Mo3Si [I-42m, #121] / DFT (r2SCAN) / cell volume (Z = 8) 476.5 Å³
rhombohedral CsGeCl3 [R3m] / DFT (PBE) / unit cell volume (hexagonal axes) 508.4 Å³ / number of formula units Z 3
CuZn2AlTe4 [I-42m, #121] / DFT (r2SCAN) / unit cell volume 447.7 Å³ / number of formula units Z 2
LaZnSi [Cmcm, #63] / PET-OMAD-S (machine-learned potential) / unit cell volume (Z = 4) 259.3 Å³ / volume per atom 21.61 Å³
YTaPt6 [P4/mmm, #123] / DFT (r2SCAN) / unit cell volume 131.2 Å³ / number of formula units Z 1
CaPb2Nb3O9 [P-3m1] / DFT (r2SCAN) / unit-cell volume (Z = 1) 197.6 Å³
LaHfIr2 [P4/mmm, #123] / hybrid DFT (HSE06) / conventional cell volume (Z = 1) 79.10 Å³ / volume per atom 19.77 Å³
Mg2Y2Cu [Ibam] / SevenNet-0 (machine-learned potential) / volume of the conventional unit cell (20 atoms) 490.2 Å³ / volume per atom 24.51 Å³
ZnInAsTe [R3m] / MACE-MPA-0+D3(BJ) (machine-learned potential) / cell volume V (hexagonal axes, Z = 3) 342.6 Å³
TiTa6 [R-3, #148] / PET-OMAD-S (machine-learned potential) / unit cell volume (hexagonal axes) 367.0 Å³ / number of atoms in the cell 21 / volume per atom 17.48 Å³
Hg4MoO5 [P2/c, #13] / r2SCAN+rVV10 / unit cell volume (Z = 2) 356.0 Å³
Hg2SSe [P3m1, #156] / PET-MAD-S 1.6 (machine-learned potential) / unit cell volume 111.8 Å³ / number of atoms in the cell 4